Calculated properties

Within DFT-PBE, GeRu2Si (P21, No. 4) is found to have a unit-cell volume of 111.7 Å³, a number of formula units Z of 2 and a volume per atom of 13.96 Å³. CaHfIr2 (P4/mmm, No. 123) was studied in DFT-r2SCAN, where its unit-cell volume (4 atoms) equals 73.92 Å³. AlScTi2 (Cmcm, No. 63) was studied in DFT-PBE, where its unit-cell volume (Z = 4) equals 293.0 Å³ and its volume per atom equals 18.31 Å³. ordered MoS1.5Se0.5 (P3m1, No. 156) was studied in r²SCAN+rVV10, where its unit-cell volume (6 atoms) equals 112.1 Å³ and its volume per atom equals 18.68 Å³.